{"compound": "RaLaCo2O5", "space_group": "#12", "method": "r2SCAN+U", "volume [Å³ per atom]": 14.1}
{"compound": "melt-quenched amorphous (In2O3)0.351(SnO2)0.378(ZnO)0.27", "method": "r2SCAN+rVV10", "remark": "a learned potential made the glass", "electronic dielectric constant": 4.38, "static dielectric constant": 15.6}
{"compound": "Sr4OI6", "space_group": "#186", "method": "r2SCAN and r2SCAN+rVV10", "highest polar longitudinal frequency [cm-1]": 369}
{"compound": "TlMnNpS4", "space_group": "P21/m", "method": "r2SCAN", "calculated band gap [eV]": 0.00}
{"compound": "TaMn2Pt9", "space_group": "#123", "method": "r2SCAN", "magnetic moment [μB per atom]": 0.82}
{"compound": "CaAuGa3", "space_group": "#63", "method": "r2SCAN", "absorption of a small sphere in water (400 to 700 nm) [μm²/μm³]": 16, "absorption of a small sphere in water (700 to 1350 nm) [μm²/μm³]": 5.7}
{"compound": "C28H20N6", "space_group": "#2", "method": "r2SCAN with spin–orbit coupling", "valence spin splitting [meV]": 0.00, "valence spin splitting coefficient α [eV Å]": 0.00, "conduction spin splitting [meV]": 0.00, "conduction spin splitting coefficient α [eV Å]": 0.00}
{"compound": "Fe6SnSe14", "space_group": "P-1", "system": "no spin", "method": "r2SCAN+rVV10", "formation energy [eV per atom]": -0.30}
{"compound": "Ba3Zn2Ga3", "space_group": "Cmcm", "method": "r2SCAN", "electrons per atom (filled shells, Ga 4p)": 3.1, "band centre from the Fermi level (filled shells, Ga 4p) [eV]": -1.64}
{"compound": "Cd3GeO5", "space_group": "#129", "system": "(201) facet", "method": "r2SCAN", "surface energy [J/m²]": 0.93}
{"compound": "Ba2Cu5Zn5", "space_group": "#47", "method": "r2SCAN", "absorption of a small sphere in water (400 to 700 nm) [μm²/μm³]": 24, "absorption of a small sphere in water (700 to 1350 nm) [μm²/μm³]": 3.3}
{"compound": "RuAs3O9", "space_group": "#2", "method": "r2SCAN", "energy above hull [meV/atom]": 67, "cohesive energy [eV/atom]": 4.26, "density [g/cm³]": 3.79}